According to r2SCAN+U, Cs2UCl7 (#15) has a mean Bader effective charge QB of Cs of 0.90 e, a mean Bader effective charge QB of U of 2.57 e and a mean Bader effective charge QB of Cl of -0.62 e.

At the DFT (r2SCAN) level, Ac2HfN2Te2 (#139) shows an orientationally averaged effective hole mass (harmonic average) of 0.303 m_e and a median optical transition energy of 5.003 eV.

According to DFT (r2SCAN), Ni3AuSi6 (#166) has a volume-specific absorption cross-section σ_abs/V of a small sphere in H₂O (400–700 nm) of 11 μm²/μm³ and a volume-specific absorption cross-section σ_abs/V of a small sphere in H₂O (700–1350 nm) of 5.7 μm²/μm³.

At the DFT (r2SCAN) level, Tl2SeSO4F2 (#6) (remark: doubtful) shows an electron effective mass m* of 1.19 m_e.